{"compound": "MoO(PO4)", "space_group": "Cc, #9", "method": "r²SCAN+U and HSE06", "highest polar longitudinal frequency [cm-1]": 1185}
{"compound": "Co2MnSe4", "space_group": "Fd-3m", "method": "r²SCAN and HSE06", "highest polar longitudinal frequency [cm-1]": 286}
{"compound": "BaMg3TiN4", "space_group": "Cm, #8", "method": "DFT-r2SCAN", "highest polar longitudinal frequency [cm-1]": 783}
{"compound": "CoP4O11", "space_group": "P2_1/c, #14", "method": "r²SCAN+U and HSE06", "highest polar longitudinal frequency [cm-1]": 1415}
{"compound": "HgCd2SeS2", "space_group": "Cmc2_1, #36", "method": "r²SCAN and r²SCAN+rVV10", "highest polar longitudinal frequency [cm-1]": 289}
{"compound": "MnThSe3", "space_group": "Cmcm, #63", "method": "r²SCAN and PBEsol+U", "highest polar longitudinal frequency [cm-1]": 256}
{"compound": "LiBaBO3", "space_group": "P2_1/c, #14", "method": "DFT-r2SCAN", "highest polar longitudinal frequency [cm-1]": 1354}
{"compound": "half-Heusler TaFeSb", "space_group": "F-43m, #216", "method": "DFT-r2SCAN", "highest polar longitudinal frequency [cm-1]": 360}
{"compound": "Ag3VS4", "space_group": "Pmn2_1, #31", "method": "DFT-r2SCAN", "highest polar longitudinal frequency [cm-1]": 485}
{"compound": "BaCa3S4", "space_group": "P6_3/mmc, #194", "method": "r²SCAN and r²SCAN+rVV10", "highest polar longitudinal frequency [cm-1]": 337}
{"compound": "Ba2Ga6O11", "space_group": "Pnnm", "method": "DFT-r2SCAN", "highest polar longitudinal frequency [cm-1]": 804}
{"compound": "ZnCoTeO6", "space_group": "P-31c", "method": "r²SCAN+U and HSE06", "highest polar longitudinal frequency [cm-1]": 733}
{"compound": "Ag5(AsO4)Se", "space_group": "P4/nmm, #129", "method": "DFT-r2SCAN", "highest polar longitudinal frequency [cm-1]": 821}
{"compound": "LiSO3F", "space_group": "C2/m, #12", "method": "r²SCAN and r²SCAN+rVV10", "highest polar longitudinal frequency [cm-1]": 1413}
{"compound": "Sr2GeO4", "space_group": "Fddd, #70", "method": "DFT-r2SCAN", "highest polar longitudinal frequency [cm-1]": 770}
{"compound": "Ca10(PO4)6Se", "space_group": "P-3, #147", "method": "DFT-r2SCAN", "highest polar longitudinal frequency [cm-1]": 1140}
{"compound": "Ag2CdSiSe2S2", "space_group": "Fmm2, #42", "method": "DFT-r2SCAN", "highest polar longitudinal frequency [cm-1]": 498}
{"compound": "Ag3NSeO3", "space_group": "R3c", "method": "DFT-r2SCAN", "highest polar longitudinal frequency [cm-1]": 794}
{"compound": "perovskite RbCuF3", "space_group": "I4/mcm, #140", "method": "r²SCAN and HSE06", "highest polar longitudinal frequency [cm-1]": 542}
{"compound": "ZrSnF6", "space_group": "Fm-3m, #225", "method": "DFT-r2SCAN", "remark": "has imaginary modes", "highest polar longitudinal frequency [cm-1]": 582}
{"compound": "AlTaO4", "space_group": "C2/m", "method": "DFT-r2SCAN", "highest polar longitudinal frequency [cm-1]": 1054}
{"compound": "(C4H10N2)(C6H6O2)", "space_group": "P-1, #2", "method": "r²SCAN and r²SCAN+rVV10", "highest polar longitudinal frequency [cm-1]": 3445}
{"compound": "theta-AlF3", "method": "DFT-r2SCAN", "highest polar longitudinal frequency [cm-1]": 822}
{"compound": "Cs3In2Br9", "space_group": "P6_3/mmc, #194", "method": "r²SCAN and r²SCAN+rVV10", "highest polar longitudinal frequency [cm-1]": 223}
{"compound": "Ba2TaO5", "space_group": "Pnma", "method": "r²SCAN and HSE06", "highest polar longitudinal frequency [cm-1]": 807}
{"compound": "Sr4SnS5", "space_group": "I4, #79", "method": "r²SCAN and r²SCAN+rVV10", "highest polar longitudinal frequency [cm-1]": 290}
{"compound": "Sc2WO6", "space_group": "P321, #150", "method": "DFT-r2SCAN", "highest polar longitudinal frequency [cm-1]": 831}
{"compound": "nalipoite (NaLi2PO4)", "method": "DFT-r2SCAN", "highest polar longitudinal frequency [cm-1]": 1135}
{"compound": "MnPtTeO6", "space_group": "P-31c, #163", "method": "r²SCAN+U and HSE06", "highest polar longitudinal frequency [cm-1]": 684}
{"compound": "tetragonal Nd2MoO6", "space_group": "I4_1/acd, #142", "method": "DFT-r2SCAN", "highest polar longitudinal frequency [cm-1]": 917}
{"compound": "Mn3Cr3O8", "space_group": "C2/m, #12", "method": "r²SCAN+U and HSE06", "highest polar longitudinal frequency [cm-1]": 710}
{"compound": "MgCd3Se4", "space_group": "P-43m", "method": "r²SCAN and r²SCAN+rVV10", "highest polar longitudinal frequency [cm-1]": 299}